compound & symmetry & case & theory & result \\
\hline
L12 TiPd3(110) surface & - & outermost layer TiPd, subsurface 2 Pd & DFT (r2SCAN) & E_vac − E_F 3.57 eV \\
TaV3Pt4 & I4/mmm & - & hybrid DFT (HSE06) & polycrystalline longitudinal elastic wave velocity v_l 5.467 km s⁻¹; isotropic aggregate V_S 3.128 km s⁻¹; Θ_D (elastic) 424.9 K \\
Cs3Sr2USe6 & C2/m & - & r2SCAN+rVV10 & Sr-site V_zz 2.51 ×10²¹ V/m²; EFG asymmetry parameter η at the Sr site 0.23; Sr quadrupolar coupling magnitude 18.5 MHz; highest nuclear quadrupole resonance frequency of strontium 3.07 MHz \\
YNi4Cu & P-6m2 & - & DFT (r2SCAN) & net spin moment 0.21 μ_B/atom \\